crystal; symmetry; case; theory; result
Ag2GdIn; Fm-3m, #225; -; r²SCAN; "Cv(50 K) 58.4 J/(mol K); Cv(100 K) 85.6 J/(mol K); Cv(200 K) 96.0 J/(mol K); Cv(298 K) 98.0 J/(mol K); Cv(600 K) 99.2 J/(mol K); Cv(1000 K) 99.6 J/(mol K)"
δ′-Ti2N; I41/amd; -1.2% uniaxial strain along [001]; PBEsol+DMFT; linear specific heat coefficient γ 4.134 mJ/(mol K²)
AlB2Fe5Zr2; Pbam, #55; -; r²SCAN; "convex hull distance ΔE_hull 180 meV atom⁻¹; energy of cohesion 5.34 eV/atom; density of states at the Fermi level 0.50 per eV per atom; Sommerfeld parameter γ from the bare DOS at EF 11.8 mJ/(mol K²); ρ_calc 7.02 g/cm^3"
MnBAsO; Pmc21; -; r²SCAN; "convex hull distance ΔE_hull 428 meV atom⁻¹; energy of cohesion 4.66 eV/atom; density of states at the Fermi level 0.13 per eV per atom; Sommerfeld parameter γ from the bare DOS at EF 1.20 mJ/(mol K²); ρ_calc 4.40 g/cm^3"